First-principles data

Formula  Functional  Remark  Result
CuInSe2 (110) [I-42d] with an InP (110) [F-43m] overlayer  r2SCAN+rVV10 with HSE06 band edges  this method missed its lab check  CBM of InP relative to CuInSe2 0.46 eV
BeSe (110) [F-43m] with a ZnS (110) [F-43m] overlayer  HSE06  this method missed its lab check  CBM of ZnS relative to BeSe -0.51 eV